First-principles data

formula	space group	system	functional	result
ZnBiRbS3	P21/m	-	r2SCAN shifted to the HSE06 gap+SOC	calculated optical absorption onset relative to Eg 0.16 eV; direct absorption onset at α = 10 μm⁻¹ 2.45 eV; 589 nm absorption coefficient due to k-conserving transitions 0.00 per μm; photovoltaic efficiency limit of a 0.5 μm film from direct optical transitions 15.7 %
Ru4SiGe	Pmn21	-	r2SCAN+rVV10	formation energy -0.2 eV per atom
BiTeCl/In2Se3-oct heterobilayer	-	-	HSE06 with r2SCAN's spin-orbit shift	calculated bandgap of In2Se3-oct 1.50 eV
(100) BaSn2O4H2 surface	P21/m	O termination above H	r2SCAN+rVV10	outward relaxation of surface O atoms relative to the slab center -0.16 angstrom